compound & symmetry & case & theory & remark & computed electronic band gap [eV] \\
\hline
GaInSTe & No. 164 & biaxially strained by -1% in the (0001) plane & HSE06+D3(BJ) & - & 0.42 \\
CdTbCsTe$_3$ & No. 63 & - & r2SCAN+rVV10 & 4f levels left out & 1.81 \\